Calculated properties

Formula	Space group	Method	Fröhlich coupling α of the more strongly coupled carrier
BrHSr	P4/nmm, #129	PBEsol's bands and phonons, by Fröhlich's formula	2.9